Calculated properties

At the r2SCAN level, Nb6FeSn2 (P-62m) shows a DOS at EF of 0.62 per eV per atom.

At the r²SCAN+U+rVV10 level, CsW3Cl9 (P-3) shows an average on-site plus induced spin moment μs per W of 2 μB.